Q: What does DFT-r2SCAN give for huntite-type YGa3(BO3)4 (R32)?
A: The rms displacement of O along c at 298 K is 0.095 Å and the rms displacement of O perpendicular to c at 298 K is 0.077 Å.

Q: What does LAK give for ammonium chloride phase III?
A: The V/N is 9 Å3/atom.